DFT results

With r2SCAN, we obtain for Pd2In3 [P-3m1, no. 164] a volume of the unit cell (5 atoms) of 100.3 Å³.